* CaMg₃La₂Ni₄ (#21), constrained to the CaMg₃La₂Pt₄ lattice: PBEsol+DMFT electronic heat capacity coefficient 18.20 mJ/(mol K²)
* delta-NiIn (#221): PET-OMAD-S (machine-learned potential) orientation-averaged linear thermal expansion coefficient α_L(300 K) 19.48 ppm/K, Grüneisen constant γ at 300 K 2.739, Cp (300 K) 50.50 J/(mol K), entropy at 298.15 K 79.16 J/(mol K)
* CaIrPd (#74): PBEsol+DMFT electronic heat capacity coefficient 3.786 mJ/(mol K²)
* LaMn₂SiN (#63): r2SCAN phonon entropy S_ph(50 K) 8.0 J/(mol K), phonon entropy S_ph(100 K) 34.5 J/(mol K), phonon entropy S_ph(200 K) 88.5 J/(mol K), phonon entropy S_ph(298 K) 129.5 J/(mol K), phonon entropy S_ph(600 K) 210.5 J/(mol K), phonon entropy S_ph(1000 K) 273.0 J/(mol K)
* LaMgAuP₂ (#156): r2SCAN constant-volume heat capacity at 50 K 39.5 J/(mol K), constant-volume heat capacity at 100 K 75.0 J/(mol K), constant-volume heat capacity at 200 K 106.0 J/(mol K), constant-volume heat capacity at 298 K 115.5 J/(mol K), constant-volume heat capacity at 600 K 122.5 J/(mol K), constant-volume heat capacity at 1000 K 124.0 J/(mol K)
* MgNbAl₄ (#216): PBEsol+DMFT electronic heat capacity coefficient 10.722 mJ/(mol K²)
* BeCu₄S₅ (#160), (112̄0) biaxial strain, ε_∥ = +1%, ε_⊥ = 0: PBEsol+DMFT electronic heat capacity coefficient 14.98 mJ/(mol K²)
* CaZnP (#12): r2SCAN constant-volume heat capacity at 50 K 16.8 J/(mol K), constant-volume heat capacity at 100 K 43.2 J/(mol K), constant-volume heat capacity at 200 K 63.9 J/(mol K), constant-volume heat capacity at 298 K 69.6 J/(mol K), constant-volume heat capacity at 600 K 73.5 J/(mol K), constant-volume heat capacity at 1000 K 74.4 J/(mol K)
* Y2RuZnC (P4/mmm): PBEsol+DMFT electronic heat capacity coefficient 3.130 mJ/(mol K²)
* Dy3Cu4Ge4 (Immm): r2SCAN energy above the hull (EAH) 0.0 meV per atom, DOS at the Fermi level 0.19 per eV per atom, unenhanced Sommerfeld coefficient γ 5.0 mJ/(mol K²), ρ 8.98 g/cc
* MgZr₃O (#63): r²SCAN, quasi-harmonic to first order, at constant pressure, with the electrons' part, if any C_p(300 K) from r2SCAN 115.0 J/(mol K)
* PuPd₂Au₄ (#139): r2SCAN energy above the hull (EAH) 0.0 meV per atom, crystal binding energy relative to isolated atoms 4.02 eV atom⁻¹, DOS at the Fermi level 0.67 per eV per atom, unenhanced Sommerfeld coefficient γ 11.13 mJ/(mol K²), ρ 15.71 g/cc, formation enthalpy with spin-orbit coupling -0.423 eV atom⁻¹
* Y₂Zn₃ (#71): r2SCAN energy above the hull (EAH) 75 meV per atom, crystal binding energy relative to isolated atoms 2.88 eV atom⁻¹, DOS at the Fermi level 0.78 per eV per atom, unenhanced Sommerfeld coefficient γ 9.20 mJ/(mol K²), ρ 5.90 g/cc
* Ca₃Ag₂Au (#65): r2SCAN energy above the hull (EAH) 31 meV per atom, crystal binding energy relative to isolated atoms 3.03 eV atom⁻¹, DOS at the Fermi level 0.76 per eV per atom, unenhanced Sommerfeld coefficient γ 10.80 mJ/(mol K²), ρ 6.02 g/cc, formation enthalpy with spin-orbit coupling -0.467 eV atom⁻¹
* β-HfB₂O₅: r²SCAN, harmonic phonon entropy at 298 K calculated with r2SCAN 86.4 J/(mol K), highest Γ-point phonon frequency without LO-TO splitting (r2SCAN) 1153 cm⁻¹, softest unstable phonon frequency calculated with the r2SCAN functional (negative, or 0 if there is none) 0 cm⁻¹, lowest Γ-point optical phonon frequency (r2SCAN, negative if imaginary) 114 cm⁻¹, mode-averaged phonon frequency ω_avg from the r2SCAN meta-GGA 601 cm⁻¹, DFT-r2SCAN zero point energy 111.7 meV per atom
* NbWS₄ (#166), (1,1) superlattice: PBEsol+DMFT electronic heat capacity coefficient 9.012 mJ/(mol K²)
* Ir₂ZnIn (#225): r2SCAN energy above the hull (EAH) 64 meV per atom, crystal binding energy relative to isolated atoms 4.70 eV atom⁻¹, DOS at the Fermi level 0.25 per eV per atom, unenhanced Sommerfeld coefficient γ 2.32 mJ/(mol K²), ρ 15.44 g/cc, formation enthalpy with spin-orbit coupling -0.146 eV atom⁻¹
* TaNb2Ga (P4/mmm): PBEsol+DMFT electronic heat capacity coefficient 4.760 mJ/(mol K²)
* MgFeCrO₄ (#91): r²SCAN+U phonon entropy S_ph(50 K) 2.8 J/(mol K), phonon entropy S_ph(100 K) 16.8 J/(mol K), phonon entropy S_ph(200 K) 60.9 J/(mol K), phonon entropy S_ph(298 K) 105.7 J/(mol K), phonon entropy S_ph(600 K) 208.6 J/(mol K), phonon entropy S_ph(1000 K) 293.3 J/(mol K)
* DyMnGa (#189): r2SCAN energy above the hull (EAH) 0.0 meV per atom, DOS at the Fermi level 0.42 per eV per atom, unenhanced Sommerfeld coefficient γ 2.97 mJ/(mol K²), ρ 7.81 g/cc, net moment of the non-4f electrons 0.00 μB per formula unit
* NiPdGe₂ (#31): r2SCAN energy above the hull (EAH) 45 meV per atom, crystal binding energy relative to isolated atoms 4.42 eV atom⁻¹, DOS at the Fermi level 0.28 per eV per atom, unenhanced Sommerfeld coefficient γ 2.60 mJ/(mol K²), ρ 8.71 g/cc
* La₄PSe₂S (#10): r²SCAN+rVV10 energy above the hull (EAH) 1 meV per atom, crystal binding energy relative to isolated atoms 5.87 eV atom⁻¹, DOS at the Fermi level 0.46 per eV per atom, unenhanced Sommerfeld coefficient γ 8.64 mJ/(mol K²), ρ 5.91 g/cc
* FeB-type TiSi (Pnma): r²SCAN, quasi-harmonic to first order, at constant pressure, with the electrons' part, if any C_p(300 K) from r2SCAN 42.8 J/(mol K); vs measured: heat capacity 45.4 J/(mol K) (298 K)
* BaCu(TeO₃)₂ (#15): r2SCAN constant-volume heat capacity at 50 K 61 J/(mol K), constant-volume heat capacity at 100 K 113 J/(mol K), constant-volume heat capacity at 200 K 169 J/(mol K), constant-volume heat capacity at 298 K 199 J/(mol K), constant-volume heat capacity at 600 K 233 J/(mol K), constant-volume heat capacity at 1000 K 243 J/(mol K)
* Na2SrP4O12 (P4/nbm): r2SCAN phonon entropy S_ph(50 K) 23 J/(mol K), phonon entropy S_ph(100 K) 86 J/(mol K), phonon entropy S_ph(200 K) 217 J/(mol K), phonon entropy S_ph(298 K) 329 J/(mol K), phonon entropy S_ph(600 K) 583 J/(mol K), phonon entropy S_ph(1000 K) 802 J/(mol K)
* ScPt4In3 (I4/mmm): r2SCAN energy above the hull (EAH) 101 meV per atom, crystal binding energy relative to isolated atoms 4.99 eV atom⁻¹, DOS at the Fermi level 0.28 per eV per atom, unenhanced Sommerfeld coefficient γ 5.20 mJ/(mol K²), ρ 13.78 g/cc, formation enthalpy with spin-orbit coupling -0.706 eV atom⁻¹
* TlTbP₂Se₆ (#4): r²SCAN+rVV10 constant-volume heat capacity at 50 K 103 J/(mol K), constant-volume heat capacity at 100 K 166 J/(mol K), constant-volume heat capacity at 200 K 212 J/(mol K), constant-volume heat capacity at 298 K 229 J/(mol K), constant-volume heat capacity at 600 K 244 J/(mol K), constant-volume heat capacity at 1000 K 247 J/(mol K)
* SrPd3O4 (Pm-3n): r2SCAN constant-volume heat capacity at 50 K 24.8 J/(mol K), constant-volume heat capacity at 100 K 70.4 J/(mol K), constant-volume heat capacity at 200 K 131.2 J/(mol K), constant-volume heat capacity at 298 K 160.8 J/(mol K), constant-volume heat capacity at 600 K 188.0 J/(mol K), constant-volume heat capacity at 1000 K 195.2 J/(mol K)
* HfPd5P (P4/mmm): r2SCAN energy above the hull (EAH) 0.0 meV per atom, crystal binding energy relative to isolated atoms 5.07 eV atom⁻¹, DOS at the Fermi level 0.41 per eV per atom, unenhanced Sommerfeld coefficient γ 6.79 mJ/(mol K²), ρ 11.32 g/cc, formation enthalpy with spin-orbit coupling -0.745 eV atom⁻¹
* YAg₂Ge₂ (#139): r2SCAN energy above the hull (EAH) 40 meV per atom, crystal binding energy relative to isolated atoms 3.92 eV atom⁻¹, DOS at the Fermi level 0.20 per eV per atom, unenhanced Sommerfeld coefficient γ 2.30 mJ/(mol K²), ρ 7.62 g/cc
* Lu₃Au₃Sb₄ (#220): r2SCAN constant-volume heat capacity at 50 K 134 J/(mol K), constant-volume heat capacity at 100 K 207 J/(mol K), constant-volume heat capacity at 200 K 237 J/(mol K), constant-volume heat capacity at 298 K 244 J/(mol K), constant-volume heat capacity at 600 K 248 J/(mol K), constant-volume heat capacity at 1000 K 249 J/(mol K)
* WV2N (C2/m): PBEsol+DMFT electronic heat capacity coefficient 8.788 mJ/(mol K²)